## MoWGa4Sb2O16 [Immm]
DFT-PBEsol results
unit-cell volume: 521.2 Å³
number of formula units Z: 2

## GaAlP2 [I-42d]
optB88-vdW results
volume of the unit cell: 334.6 Å³
number of formula units Z: 4

## BaBe(OH)4 [I4cm]
r2SCAN+rVV10 results
unit cell volume (40 atoms): 394.0 Å³

## O-form phosphorus(V) oxide
MACE-MPA-0 (machine-learned potential) results
unit-cell volume: 770.8 Å³
number of formula units Z: 8

## RhZn2Ge2 [C2/m]
DFT-r2SCAN results
volume of the unit cell (20 atoms): 317.6 Å³

## IrO2 [P42/mnm]
WC results
conventional cell volume: 63.06 Å³
number of formula units Z: 2
volume per atom: 10.51 Å³

## HgF [I4/mmm]
rev-vdW-DF2 results
unit-cell volume: 151.0 Å³
number of atoms in the cell: 8

## K3Au3P2 [R-3m]
r2SCAN+rVV10 results
cell volume (hexagonal axes): 622.8 Å³
number of formula units Z: 3